Calculated properties

With HSE06 + spin-orbit coupling, we obtain for holes in BaSr2Ti2O7 (barium strontium titanium oxide) (space group I4/mmm) a maximum PF/τ at 300 K of 9.2 ×10¹⁰ W/(m K² s), a maximum PF/τ at 600 K of 29 ×10¹⁰ W/(m K² s) and a maximum PF/τ at 900 K of 41 ×10¹⁰ W/(m K² s). With r²SCAN + spin-orbit coupling, we obtain for holes in Sr3Sn2O7 (strontium tin oxide) (space group Cmcm) (remark: The holes are so heavy that they may hop rather than move in bands, which the calculation assumes) a maximum PF/τ at 300 K of 13 ×10¹⁰ W/(m K² s), a maximum PF/τ at 600 K of 19 ×10¹⁰ W/(m K² s) and a maximum PF/τ at 900 K of 20 ×10¹⁰ W/(m K² s). Calculations on holes in Ta2PtSe7 (tantalum platinum selenide) (space group C2/m) with HSE06 + spin-orbit coupling yield a maximum PF/τ at 300 K of 0.66 ×10¹⁰ W/(m K² s), a maximum PF/τ at 600 K of 3.0 ×10¹⁰ W/(m K² s) and a maximum PF/τ at 900 K of 5.6 ×10¹⁰ W/(m K² s). With HSE06 + spin-orbit coupling, we obtain for electrons in TiSn2O6 (titanium tin oxide) (space group P42/mnm) a peak τ-scaled power factor σS²/τ at 600 K under the constraint abs(S) ≥ 100 μV K⁻¹ of 15 ×10¹⁰ W/(m K² s). With r²SCAN + spin-orbit coupling, we obtain for holes in Sr4CaS5 (strontium calcium sulfide) (space group I4/mmm) a peak τ-scaled power factor σS²/τ at 300 K under the constraint abs(S) ≥ 100 μV K⁻¹ of 8.2 ×10¹⁰ W/(m K² s). Calculations on electrons in BaAg2MgV2O8 (space group P-3) with r²SCAN + spin-orbit coupling (remark: The electrons are so heavy that they may hop rather than move in bands, which the calculation assumes) yield a maximum PF/τ at 300 K of 11 ×10¹⁰ W/(m K² s), a maximum PF/τ at 600 K of 11 ×10¹⁰ W/(m K² s) and a maximum PF/τ at 900 K of 9.9 ×10¹⁰ W/(m K² s). With HSE06 + spin-orbit coupling, we obtain for electrons in CaAl4O7 (space group C2/c) a maximum PF/τ at 300 K of 2.8 ×10¹⁰ W/(m K² s), a maximum PF/τ at 600 K of 7.7 ×10¹⁰ W/(m K² s) and a maximum PF/τ at 900 K of 14 ×10¹⁰ W/(m K² s). Calculations on holes in BaCl2·2H2O (space group P21/c) with r²SCAN + spin-orbit coupling (remark: The holes are so heavy that they may hop rather than move in bands, which the calculation assumes) yield a maximum PF/τ at 300 K of 4.6 ×10¹⁰ W/(m K² s), a maximum PF/τ at 600 K of 6.2 ×10¹⁰ W/(m K² s) and a maximum PF/τ at 900 K of 6.6 ×10¹⁰ W/(m K² s). Calculations on holes in Ga4SnSb2Se (space group I-42m) with HSE06 + spin-orbit coupling yield a peak τ-scaled power factor σS²/τ at 300 K under the constraint abs(S) ≥ 100 μV K⁻¹ of 4.8 ×10¹⁰ W/(m K² s) and a peak τ-scaled power factor σS²/τ at 600 K under the constraint abs(S) ≥ 100 μV K⁻¹ of 21 ×10¹⁰ W/(m K² s). Calculations on holes in Sc2GeSe4 (space group Fd-3m) with r²SCAN + spin-orbit coupling (remark: The undoped crystal's own electrons and holes change the coefficient by 10 μV/K or more up to 10¹⁸ per cm³ at 600 K and up to 10¹⁹ at 900 K, and the second set's often at heavier doping and lower temperature too. Those values hang on the gap, and on giving electrons and holes the same relaxation time. r2SCAN usually makes a gap too narrow. HSE06 gives these bands a gap of 1.19 eV) yield a maximum PF/τ at 300 K of 33 ×10¹⁰ W/(m K² s), a maximum PF/τ at 600 K of 66 ×10¹⁰ W/(m K² s) and a maximum PF/τ at 900 K of 88 ×10¹⁰ W/(m K² s). With HSE06 + spin-orbit coupling, we obtain for holes in wurtzite GaSb (space group P63mc) a maximum PF/τ at 300 K of 2.9 ×10¹⁰ W/(m K² s), a maximum PF/τ at 600 K of 9.5 ×10¹⁰ W/(m K² s) and a maximum PF/τ at 900 K of 18 ×10¹⁰ W/(m K² s). With HSE06 + spin-orbit coupling, we obtain for electrons in Cu2HgGeSe2S2 (space group C2) a peak τ-scaled power factor σS²/τ at 300 K under the constraint abs(S) ≥ 100 μV K⁻¹ of 1.3 ×10¹⁰ W/(m K² s), a peak τ-scaled power factor σS²/τ at 600 K under the constraint abs(S) ≥ 100 μV K⁻¹ of 3.4 ×10¹⁰ W/(m K² s) and a peak τ-scaled power factor σS²/τ at 900 K under the constraint abs(S) ≥ 100 μV K⁻¹ of 13 ×10¹⁰ W/(m K² s).